First-principles data

Calculations on 51R-CSi [R3m, #160] with Vashishta (force field) yield a cell volume V (hexagonal axes) of 1052 Å³ and a number of atoms in the cell of 102.
With MACE-MPA-0 (machine-learned potential), we obtain for C3Ta2V [Immm, #71] a cell volume of 126.8 Å³, a number of formula units Z of 2 and a volume per atom of 10.56 Å³.